## Ag2Cr2GeS6 (C2/m), at 300 K
r2SCAN results
lattice thermal conductivity (a): 5.0 W/(m K)
lattice thermal conductivity (b): 4.2 W/(m K)
lattice thermal conductivity (c): 4.4 W/(m K)

## Mg3CdO4 (#65), temperature: 600 K
r2SCAN results
lattice thermal conductivity (a): 4.2 W/(m K)
lattice thermal conductivity (b): 3.7 W/(m K)
lattice thermal conductivity (c): 5.2 W/(m K)

## LaScTe3 (#62), temperature: 600 K
r2SCAN+rVV10 results
lattice thermal conductivity: 0.67 W/(m K)
isotopically pure lattice thermal conductivity: 0.67 W/(m K)
lattice thermal conductivity in 100 nm grains: 0.61 W/(m K)
lattice thermal diffusivity: 0.52 mm²/s
isochoric heat capacity: 1.30 MJ/(m³ K)
heat capacity weighted anharmonic linewidth percent of frequency: 4.7

## YMnS3 (Pnma), at 300 K
r2SCAN results
lattice thermal conductivity (a): 1.6 W/(m K)
lattice thermal conductivity (b): 1.9 W/(m K)
lattice thermal conductivity (c): 1.6 W/(m K)

## LaMg3As3 (#148), temperature: 300 K
r2SCAN+rVV10 results
lattice thermal conductivity: 4.2 W/(m K)
isotopically pure lattice thermal conductivity: 4.2 W/(m K)
lattice thermal conductivity in 100 nm grains: 2.4 W/(m K)
lattice thermal diffusivity: 2.8 mm²/s
isochoric heat capacity: 1.51 MJ/(m³ K)
heat capacity weighted anharmonic linewidth percent of frequency: 1.1

## LiTaTeO6 (#146), temperature: 600 K
r2SCAN results
lattice thermal conductivity (a): 5.6 W/(m K)
lattice thermal conductivity (b): 5.6 W/(m K)
lattice thermal conductivity (c): 7.8 W/(m K)

## perovskite YTiO3 (Pnma), at 600 K
r2SCAN+U results
lattice thermal conductivity: 3.2 W/(m K)
isotopically pure lattice thermal conductivity: 3.2 W/(m K)
lattice thermal conductivity in 100 nm grains: 2.7 W/(m K)
lattice thermal diffusivity: 0.97 mm²/s
isochoric heat capacity: 3.34 MJ/(m³ K)
heat capacity weighted anharmonic linewidth percent of frequency: 4.3

## Mg2SnO4 (magnesium orthostannate) (#55), temperature: 600 K
r2SCAN results
lattice thermal conductivity (a): 4.5 W/(m K)
lattice thermal conductivity (b): 4.2 W/(m K)
lattice thermal conductivity (c): 6.2 W/(m K)

## GdBO3 (gadolinium borate) (#15), temperature: 600 K
r2SCAN results
lattice thermal conductivity (a): 3.4 W/(m K)
lattice thermal conductivity (b): 3.4 W/(m K)
lattice thermal conductivity (c): 4.2 W/(m K)

## PrBi2O4Br (#123), temperature: 600 K
r2SCAN results
lattice thermal conductivity (a): 3.8 W/(m K)
lattice thermal conductivity (b): 3.8 W/(m K)
lattice thermal conductivity (c): 0.68 W/(m K)

## Ba2Si3O8 (P21), at 300 K
r2SCAN results
lattice thermal conductivity: 1.6 W/(m K)
isotopically pure lattice thermal conductivity: 1.6 W/(m K)
lattice thermal conductivity in 100 nm grains: 1.3 W/(m K)
lattice thermal diffusivity: 0.87 mm²/s
isochoric heat capacity: 1.80 MJ/(m³ K)
heat capacity weighted anharmonic linewidth percent of frequency: 3.0

## BaTiIrO6 (P312), at 300 K
r2SCAN results
lattice thermal conductivity (a): 3.9 W/(m K)
lattice thermal conductivity (b): 3.9 W/(m K)
lattice thermal conductivity (c): 2.2 W/(m K)

## Lu15ScO24 (#5), temperature: 600 K
r2SCAN results
lattice thermal conductivity: 5.2 W/(m K)
isotopically pure lattice thermal conductivity: 5.2 W/(m K)
lattice thermal conductivity in 100 nm grains: 3.3 W/(m K)
lattice thermal diffusivity: 1.8 mm²/s
isochoric heat capacity: 2.84 MJ/(m³ K)
heat capacity weighted anharmonic linewidth percent of frequency: 3.1

## SnB2O3F2 (#157), temperature: 600 K
r2SCAN+rVV10 results
lattice thermal conductivity: 5.6 W/(m K)
isotopically pure lattice thermal conductivity: 5.7 W/(m K)
lattice thermal conductivity in 100 nm grains: 4.2 W/(m K)
lattice thermal diffusivity: 1.6 mm²/s
isochoric heat capacity: 3.42 MJ/(m³ K)
heat capacity weighted anharmonic linewidth percent of frequency: 2.4

## BaCaGa4O8 (#44), temperature: 300 K
r2SCAN results
lattice thermal conductivity: 2.7 W/(m K)
isotopically pure lattice thermal conductivity: 2.7 W/(m K)
lattice thermal conductivity in 100 nm grains: 2.1 W/(m K)
lattice thermal diffusivity: 1.2 mm²/s
isochoric heat capacity: 2.29 MJ/(m³ K)
heat capacity weighted anharmonic linewidth percent of frequency: 2.5

## Cu2Ge2AsP3 (#5), temperature: 300 K
r2SCAN results
remark: metallic, and in good metals electrons carry most of the heat; the lattice part leaves out scattering by electrons, so may be too high
lattice thermal conductivity: 15 W/(m K)
isotopically pure lattice thermal conductivity: 16 W/(m K)
lattice thermal conductivity in 100 nm grains: 6.6 W/(m K)
lattice thermal diffusivity: 7.9 mm²/s
isochoric heat capacity: 1.94 MJ/(m³ K)
heat capacity weighted anharmonic linewidth percent of frequency: 0.93

## BiGeSbO6 (#163), temperature: 300 K
r2SCAN results
lattice thermal conductivity: 6.3 W/(m K)
isotopically pure lattice thermal conductivity: 6.3 W/(m K)
lattice thermal conductivity in 100 nm grains: 4.7 W/(m K)
lattice thermal diffusivity: 2.6 mm²/s
isochoric heat capacity: 2.44 MJ/(m³ K)
heat capacity weighted anharmonic linewidth percent of frequency: 1.4

## Ni2InSbO6 (#146), temperature: 300 K
r2SCAN+U results
lattice thermal conductivity (a): 13 W/(m K)
lattice thermal conductivity (b): 13 W/(m K)
lattice thermal conductivity (c): 14 W/(m K)

## SnNbMoO6 (P42nm), at 300 K
r2SCAN+U results
lattice thermal conductivity: 20 W/(m K)
isotopically pure lattice thermal conductivity: 20 W/(m K)
lattice thermal conductivity in 100 nm grains: 11 W/(m K)
lattice thermal diffusivity: 7.6 mm²/s
isochoric heat capacity: 2.59 MJ/(m³ K)
heat capacity weighted anharmonic linewidth percent of frequency: 1.2

## KLuS2 (R-3m), at 300 K
r2SCAN results
lattice thermal conductivity (a): 6.1 W/(m K)
lattice thermal conductivity (b): 6.1 W/(m K)
lattice thermal conductivity (c): 2.8 W/(m K)

## CsGdS2 (#194), temperature: 300 K
r2SCAN+rVV10 results
lattice thermal conductivity (a): 4.5 W/(m K)
lattice thermal conductivity (b): 4.5 W/(m K)
lattice thermal conductivity (c): 2.5 W/(m K)

## Ba2SiO4 (barium orthosilicate) (#11), temperature: 300 K
r2SCAN results
lattice thermal conductivity (a): 1.4 W/(m K)
lattice thermal conductivity (b): 1.2 W/(m K)
lattice thermal conductivity (c): 1.6 W/(m K)

## ZnTiTeO6 (P-31c), at 300 K
r2SCAN results
lattice thermal conductivity: 3.4 W/(m K)
isotopically pure lattice thermal conductivity: 3.4 W/(m K)
lattice thermal conductivity in 100 nm grains: 2.8 W/(m K)
lattice thermal diffusivity: 1.2 mm²/s
isochoric heat capacity: 2.74 MJ/(m³ K)
heat capacity weighted anharmonic linewidth percent of frequency: 2.9

## TaO(AsO4) (P4/n), at 600 K
r2SCAN results
lattice thermal conductivity: 5.1 W/(m K)
isotopically pure lattice thermal conductivity: 5.1 W/(m K)
lattice thermal conductivity in 100 nm grains: 4.0 W/(m K)
lattice thermal diffusivity: 1.7 mm²/s
isochoric heat capacity: 3.00 MJ/(m³ K)
heat capacity weighted anharmonic linewidth percent of frequency: 3.1